First-principles data

| Formula | Symmetry | Case | Functional | Work function [eV] |
|---|---|---|---|---|
| tetragonal Ba₂O₄Rh(101) surface | I4/mmm, tetragonal | terminated by half a layer of Ba, with O beneath | DFT (r2SCAN) | 2.11 |
| LaNi2Ir3 | P6/mmm | (21-30) surface, no spin | DFT (r2SCAN) | 3.82 |
| orthorhombic Cu₄Hf₃Si₄(121) surface | Immm, orthorhombic | Cu-terminated, with Si beneath | DFT (r2SCAN) | 4.38 |
| cubic CIn₂Y₆(111) surface | Fm3̄m, cubic | Y₃In-terminated, with C beneath | DFT (r2SCAN) | 3.47 |
| monoclinic GaTe₅Y₆(131) surface | C2/m, monoclinic | Y-terminated, with Y₄GaTe₅ beneath | r²SCAN+rVV10 | 3.16 |
| inverse perovskite Ba₃OPb(100) surface | - | terminated by half a layer of Ba₂O, with BaPb beneath | r²SCAN+rVV10 | 1.82 |
| Co2Ga2Ge | P-3m1 | (0001) surface, ending in Ga over Co | DFT (r2SCAN) | 4.71 |
| hexagonal CoRu₃(202̄1) surface | P6₃/mmc, hexagonal | no spin | DFT (LDA) | 5.31 |
| hexagonal AuHfZn₄(112̄0) surface | P6/mmm, hexagonal | 8.6 Å film | MS0 | 4.32 |
| orthorhombic GeRhZr(101) surface | Pnma, orthorhombic | Ge-terminated, with Zr beneath | DFT (r2SCAN) | 3.74 |
| hexagonal B₄YZr(112̄0) surface | P6/mmm, hexagonal | 8.0 Å film | HSEsol | 3.38 |
| Na2Pd6P | Fm-3m | (111) surface | DFT (r2SCAN) | 4.24 |